First-principles data

With r2SCAN+rVV10, we obtain for monoclinic TaSe4 (space group C2/c) a net moment per formula unit of 0.00 μB. With LDA, we obtain for rhombohedral Cu2MoCl6 (space group R-3) (remark: another spin order may be lower) a net moment per formula unit of 2.00 μB. With r2SCAN, we obtain for monoclinic Ti47MnIn16 (space group Cm) (remark: the magnetic order is undecided) a net moment per formula unit of 2.16 μB. With r2SCAN, we obtain for cubic ScAg12 (space group Im-3) a net moment per formula unit of 0.00 μB. Calculations on AcRh2Ge2 (space group I4/mmm) with r2SCAN yield a net moment per formula unit of 0.00 μB. With r2SCAN+rVV10, we obtain for rhombohedral Ga3SbS6 (space group R3) a net moment per formula unit of 0.00 μB. With r2SCAN, we obtain for orthorhombic Ge3SeS2 (space group Pnma) a net moment per formula unit of 0.00 μB. Calculations on HgGa4Sb4Te (space group Cm) with HSE06 yield a net moment per formula unit of 0.00 μB. Calculations on Mg2SiC2 (space group I-42d) with r2SCAN yield a net moment per formula unit of 0.00 μB. Calculations on monoclinic AlO(OH) (space group P21/m) with r2SCAN+rVV10 yield a net moment per formula unit of 0.00 μB. Calculations on tetragonal BaCr2F6 (space group I4122) with r2SCAN+U yield a net moment per formula unit of 0.00 μB. With r2SCAN, we obtain for PaSiO4 (space group I41/amd) a net moment per formula unit of 0.00 μB.